Computed values

| Crystal | Symmetry | Functional | Result |
|---|---|---|---|
| Li2RbSb | R3m, #160 | PET-OMat-S (machine-learned potential) | cell volume V (hexagonal axes) 395.3 Å³; number of atoms in the cell 12; volume per atom 32.94 Å³ |
| AlB2-type TiB2 | - | DFT (PBEsol) | cell volume V (Z = 1) 25.15 Å³ |
| Co2NiCu2 | C2/m | PET-OMat-S (machine-learned potential) | cell volume V (Z = 2) 112.2 Å³ |
| InGa2AlO6 | C2 | DFT (r2SCAN) | cell volume V (40 atoms) 443.2 Å³ |
| GaAlIn3Sc3N8 | Cm, #8 | DFT (PBE) | cell volume V (32 atoms) 372.6 Å³ |
| Ce2OSe2 | Ibam | DFT (r2SCAN) | cell volume V 473.2 Å³; number of formula units Z 4 |
| Ta3Ni5O12 | R-3, #148 | DFT (r2SCAN) | cell volume V (hexagonal axes, 120 atoms) 1280 Å³ |
| AlB2N2P | I-4m2, #119 | DFT (PBEsol) | cell volume V (Z = 2) 111.7 Å³ |
| RhY5Te4 | I4/mmm, #139 | r2SCAN+rVV10 | cell volume V 558.2 Å³; number of atoms in the cell 20 |
| Eu3S4 | I-43d | r2SCAN+D4 | cell volume V (Z = 4) 623.6 Å³ |
| Cu2KF5 | C2/c, #15 | DFT (r2SCAN) | cell volume V (32 atoms) 447.0 Å³ |
| HSiBO3 | R3, #146 | DFT (r2SCAN) | cell volume V (hexagonal axes) 1513 Å³; number of formula units Z 9 |
| PdIr2Zr | P4/mmm, #123 | hybrid DFT (HSE06) | cell volume V (4 atoms) 61.62 Å³; volume per atom 15.40 Å³ |
| Fe8Ag | I4/mmm | DFT (PBEsol) | cell volume V 212.4 Å³; number of formula units Z 2; volume per atom 11.80 Å³ |
| PbMn4Sc4Si3 | I4mm, #107 | hybrid DFT (HSE06) | cell volume V (Z = 2) 452.9 Å³ |
| GaTlK2Se6 | Cm, #8 | OFR2 | cell volume V 561.6 Å³; number of formula units Z 2 |